Calculated properties

compound & symmetry & system & method & calculated smallest valence-to-conduction band gap at the same k-point [eV] \\
\hline
C26H18Se2 & P-1 & at 1 GPa & HSE06+D3(BJ) & 2.629 \\